Calculated properties

When Al3TiN4 (Pm-3m) is calculated with DFT (PBEsol), the magnetic moment is 0.00 μB per formula unit.

When CrTi2NbN4 (C2/m) is calculated with DFT (PBEsol) (remark: another spin order may be lower), the magnetic moment is 0.82 μB per formula unit.

We ran r2SCAN+rVV10 on PtZn15Sn16Sb16P16 (P1) and found that its magnetic moment is 0.00 μB per formula unit.

When RuNi2Pt2Pd (P4/mmm) is calculated with DFT-LDA (remark: another spin order may be lower), the magnetic moment is 1.14 μB per formula unit.

When Sr2ZnF2 (I4/mmm) is calculated with DFT (r2SCAN), the magnetic moment is 0.00 μB per formula unit.

We ran DFT (r2SCAN) on TiRhAs (Pnma) and found that its magnetic moment is 0.00 μB per formula unit.

We ran DFT (r2SCAN) on K3LiSi4 (P2_1/c) and found that its magnetic moment is 0.00 μB per formula unit.

We ran DFT (PBE) on HfTaO3(BO3) (P2_1) and found that its magnetic moment is 0.00 μB per formula unit.

When CrCoRuSi (F-43m) is calculated with DFT (r2SCAN), the magnetic moment is 3.0 μB per formula unit.

When Co16Si15Bi (Fm-3m) is calculated with DFT (r2SCAN), the magnetic moment is 13.84 μB per formula unit.

We ran DFT (r2SCAN) on BaTiO(BO3)F (P63) and found that its magnetic moment is 0.00 μB per formula unit.

When Sc3Ag3MnSe8 (R-3m) is calculated with DFT-LDA (remark: other calculations of this phase find no net moment), the magnetic moment is 3.08 μB per formula unit.

When CuCrO2 (C2/m) is calculated with mBJ, the magnetic moment is 0.00 μB per formula unit.

When LaPd6Si3 (P2_1/c) is calculated with DFT (r2SCAN), the magnetic moment is 0.00 μB per formula unit.

We ran r2SCAN+rVV10 on Ca3C6ICl5 (R3m) and found that its magnetic moment is 0.00 μB per formula unit.

When FeSn (P6/mmm) is calculated with PBEsol+SOC, the magnetic moment is 1.70 μB per formula unit.

When manganese diselenide (Pa-3) is calculated with hybrid DFT (HSE06) (remark: other calculations of this phase find no net moment), the magnetic moment is 1.02 μB per formula unit.

We ran PBE+U on YCrSeO6 (P-31c) (remark: other calculations of this phase find no net moment) and found that its magnetic moment is 3.00 μB per formula unit.

We ran r2SCAN+rVV10 on HgCd2F6 (Immm) and found that its magnetic moment is 0.00 μB per formula unit.

We ran DFT (r2SCAN) on awaruite (FeNi3) and found that its magnetic moment is 5.21 μB per formula unit.

We ran DFT (r2SCAN) on Li3Mg2RuO6 (C2/m) and found that its magnetic moment is 0.00 μB per formula unit.

When SnBi3Sb6 (P1) is calculated with r2SCAN+rVV10, the magnetic moment is 0.00 μB per formula unit.

We ran PBE+U on Sr3CoCrO6 (R-3c) (remark: another spin order may be lower) and found that its magnetic moment is 3.00 μB per formula unit.

We ran r2SCANh on cubic Laves phase SmRh2 (remark: 4f moments left out) and found that its magnetic moment is 0.00 μB per formula unit.